At the r2SCAN+rVV10 level, RbLiNpCl<sub>6</sub> (space group P-31c, no. 163) shows a Np local moment of 2.86 μB.